First-principles data

Q: What does DFT (r2SCAN) give for Si4GeSn3 (Cm) (-2% uniaxial strain along [100])?
A: The largest Sn–ligand distance in the first coordination shell is 2.725 Å and the average strain perpendicular to the loading direction is 0.436 %.